DFT results

HfSiO₄ in I4₁/amd, (100) slab / r2SCAN / adsorption energy of whole H2 in r2SCAN -0.16 eV